DFT results

Formula, Space group, Functional, Unit-cell volume (8 atoms) [Å³]
Rb2AcYTe4, P2/m, r²SCAN+SOC, 326.7